La3AsS6 in Cmc21
functional: r2SCAN+rVV10
calculated band-gap energy: 2.08 eV

Na3Ba(NO3)4 in No. 155
functional: HSE06
calculated band-gap energy: 0.00 eV

In2MoO6 in No. 150
functional: r2SCAN
calculated band-gap energy: 2.43 eV

AgCdZnAlTe4 in No. 82
functional: an optimally tuned hybrid with spin-orbit coupling
calculated band-gap energy: 2.07 eV

PbZrO3 in No. 167
functional: TASK
calculated band-gap energy: 4.17 eV

Mg2Si in No. 189
functional: HSE06
calculated band-gap energy: 0.00 eV
experiment: Mg2Si (antifluorite, Fm-3m): band gap = 0.78 eV (indirect, extrapolated to 0 K, electrical measurements)

CH3N4NaO2 in No. 14
functional: HSE06
calculated band-gap energy: 5.28 eV

HfNb2Mo2 in No. 63
functional: r2SCAN
calculated band-gap energy: 0.00 eV

Rb2Y2B2TeO10 in No. 14
functional: G0W0 with spin-orbit coupling
calculated band-gap energy: 6.01 eV

Ca2MgNi3As4 in No. 115
functional: HSE06
calculated band-gap energy: 0.00 eV

AgAu3S2 in R-3m
functional: HSE06
calculated band-gap energy: 2.35 eV

Bi3SbSeTe5 in Pm, +0.5% biaxial strain in the (001) plane
functional: HSE06+D3
calculated band-gap energy: 0.55 eV

LuInOSe2 in P4/nmm, on the lattice of LaInOSe2
functional: HSE06
calculated band-gap energy: 1.46 eV

Hf16Ti6IrNbO48 in Cmmm
functional: r2SCANh
calculated band-gap energy: 2.16 eV

rhombohedral LaAlO3 in No. 167, +1% axial strain in the [11-20] direction
functional: r2SCAN
calculated band-gap energy: 4.20 eV
experiment: unstrained LaAlO3 (perovskite, R-3c): band gap = 5.6 eV

PdO2 in No. 60
functional: r2SCAN
calculated band-gap energy: 0.32 eV

Pd5AuBi4 in No. 71
functional: AM05
calculated band-gap energy: 0.00 eV

ScRh4Al3 in No. 166, using the ScRh4Ga3 cell parameters
functional: HISS
calculated band-gap energy: 0.00 eV

Nb4WCr3N4 in No. 38, +0.5% axial strain in the [100] direction
functional: r2SCAN
calculated band-gap energy: 0.00 eV

K3LaNd2O6 in No. 12
functional: r2SCAN
remark: 4f levels left out
calculated band-gap energy: 4.12 eV

SrSiO3 in Pm-3m, at 5 GPa
functional: HSE06
calculated band-gap energy: 5.09 eV

Li4MoO5 in No. 2
functional: HSE06
calculated band-gap energy: 4.20 eV

Ba2MnHfO6 in No. 225
functional: HSE06
calculated band-gap energy: 3.52 eV

Ca3Bi2O in No. 55
functional: HSE06
calculated band-gap energy: 0.00 eV